Calculations on Sc3Zr2N4 (R-3m) with phonons alone in r²SCAN, at 300 K yield an electron λ_mfp (300 K, r2SCAN, any SOC correction applied) of 5.8 nm and a resistivity due to electron-phonon scattering at room temperature of 33.52 uOhm cm.
With phonons alone in r²SCAN, at 300 K, we obtain for LiMg3Zn (Cmcm) an electron λ_mfp (300 K, r2SCAN, any SOC correction applied) of 23.3 nm and a phonon contribution to the electrical resistivity at room temperature at the r2SCAN level, with any spin-orbit coupling (SOC) correction included of 6.83 uOhm cm.
Calculations on SrLa4Te5 (I4/mmm) with the Boltzmann equation for a metal (on r²SCAN's electron-phonon coupling, with PBEsol's spin-orbit correction) yield an electron λ_mfp (300 K, r2SCAN, any SOC correction applied) of 5.3 nm, a resistivity due to electron-phonon scattering at room temperature of 37.30 uOhm cm, a ρ(300 K) for 8 nm × 8 nm wire (r2SCAN, SOC-corrected where applicable) of 48.8 uOhm cm, a Drude momentum relaxation time of electrons at room temperature in r2SCAN, with any spin-orbit coupling correction included of 8.1 fs, a ratio of worst-direction to best-direction resistivity in r2SCAN, after any SOC correction of 1.66 and a ρ_ph(300 K) along the best-conducting direction (r2SCAN, SOC-corrected where applicable) of 32.35 uOhm cm.